DFT results

Calculations on NiZnPCl (I-4m2, tetragonal) with RPBE yield a unit cell volume of 280.0 Å³, a number of atoms in the cell of 16 and a volume per atom of 17.50 Å³.
Calculations on OsBa2O6 (P-3m1, trigonal) with optB86b-vdW yield a unit cell volume of 127.2 Å³ and a number of atoms in the cell of 9.
Calculations on Al13Mn4Si4 (F-43m, cubic) with GGA-PBE yield a unit cell volume (Z = 4) of 1258 Å³ and a volume per atom of 14.98 Å³.
With GGA-PBE, we obtain for MnP-type molybdenum monoarsenide a unit cell volume of 131.4 Å³, a number of formula units Z of 4 and a volume per atom of 16.43 Å³.
With r2SCAN+U, we obtain for Ba2Cu3ScO6 (P4/mmm) a unit cell volume of 170.6 Å³ and a number of formula units Z of 1.
Calculations on Au2YCaGe2 (P-3m1, trigonal) with HSE yield a unit cell volume (6 atoms) of 130.1 Å³.
Calculations on ZnMgTeSe (R3m, rhombohedral) with HSEsol yield a unit cell volume (hexagonal axes) of 325.1 Å³ and a number of formula units Z of 3.
Calculations on ordered WS0.75Se1.25 (Cm, monoclinic) with GFN1-xTB (tight binding) yield a unit cell volume of 434.1 Å³, a number of atoms in the cell of 24 and a volume per atom of 18.09 Å³.
Calculations on AgKSe (P4/nmm, tetragonal) with r²SCAN yield a unit cell volume of 156.3 Å³ and a number of formula units Z of 2.
Calculations on CdBa4 (I4/m, tetragonal) with r²SCAN yield a unit cell volume of 538.0 Å³ and a number of atoms in the cell of 10.
Calculations on SnGe6Pb (Pm, monoclinic) with GGA-PBE yield a unit cell volume of 221.5 Å³, a number of formula units Z of 1 and a volume per atom of 27.69 Å³.
With r2SCAN+D4, we obtain for MoO2Cl2 (molybdenum dichloride dioxide) (P2_1, monoclinic) a unit cell volume of 220.0 Å³ and a number of formula units Z of 2.
Calculations on Ba3P2O8 (R-3m) with SevenNet-0 (machine-learned potential) yield a unit cell volume (hexagonal axes) of 599.1 Å³, a number of atoms in the cell of 39 and a volume per atom of 15.36 Å³.
With PET-OMat-S (machine-learned potential), we obtain for NbTaSc2O8 (P2, monoclinic) a unit cell volume of 144.1 Å³ and a number of formula units Z of 1.
Calculations on TiHfSi2C4 (P3m1, trigonal) with r²SCAN yield a unit cell volume of 98.99 Å³ and a number of formula units Z of 1.
Calculations on K2ZrF6 (P-31m) with r2SCAN+D3(BJ)-ATM yield a unit cell volume of 161.5 Å³ and a number of atoms in the cell of 9.
Calculations on Al2Te5 (Cmc21) with r2SCAN+D3(BJ) yield a unit cell volume (Z = 4) of 920.5 Å³ and a volume per atom of 32.88 Å³.
Calculations on CuLaSeS (P2_1/c, monoclinic) with r²SCAN yield a unit cell volume (Z = 4) of 348.0 Å³.
With HSE, we obtain for Ba2Zn2PSbO (Cm) a unit cell volume of 334.8 Å³ and a number of formula units Z of 2.
Calculations on GdB6 (gadolinium hexaboride) (Pm-3m, cubic) with HSE06+D3 yield a unit cell volume of 66.71 Å³ and a number of formula units Z of 1.
Calculations on TaCuLi2O4 (P2/c, monoclinic) with r²SCAN yield a unit cell volume of 158.7 Å³, a number of formula units Z of 2 and a volume per atom of 9.920 Å³.
Calculations on In3P2As (Imm2, orthorhombic) with GGA-PBEsol yield a unit cell volume (Z = 2) of 314.9 Å³ and a volume per atom of 26.24 Å³.
Calculations on MoNb6Ti (Cmmm, orthorhombic) with r²SCAN yield a unit cell volume (16 atoms) of 281.0 Å³.
With r²SCAN, we obtain for GaScO (P-3, trigonal) a unit cell volume (72 atoms) of 1017 Å³.
With r²SCAN, we obtain for Al3NbHf4 (P4/mmm, tetragonal) a unit cell volume (8 atoms) of 151.7 Å³ and a volume per atom of 18.96 Å³.
Calculations on SrPbO2 (R-3m) with HSE yield a unit cell volume (hexagonal axes) of 209.3 Å³, a number of formula units Z of 3 and a volume per atom of 17.44 Å³.
With r²SCAN, we obtain for Ti5Si3C (P6_3/mcm, hexagonal) a unit cell volume of 247.9 Å³, a number of formula units Z of 2 and a volume per atom of 13.77 Å³.
With HSE, we obtain for cubic boron arsenide a unit cell volume (8 atoms) of 108.6 Å³.
With GGA-PBE, we obtain for Sn3GeO8 (Immm) a unit cell volume (24 atoms) of 285.7 Å³ and a volume per atom of 11.90 Å³.
With r²SCAN, we obtain for Zr2KO2N (P6_3mc, hexagonal) a unit cell volume (12 atoms) of 161.6 Å³.
With optB86b-vdW, we obtain for AlAgSiSe4 (I-4, tetragonal) a unit cell volume (14 atoms) of 351.3 Å³.
Calculations on Li2K2OI2 (I4/mmm, tetragonal) with GGA-PBEsol yield a unit cell volume (Z = 2) of 401.4 Å³.